With DFT-r2SCAN, we obtain for Rh2CrAl (P4/mmm) a ratio of absorption cross-section to particle volume for a small sphere suspended in water at wavelengths of 400 to 700 nm of 14 μm²/μm³ and a ratio of absorption cross-section to particle volume for a small sphere suspended in water at wavelengths of 700 to 1350 nm of 5.2 μm²/μm³.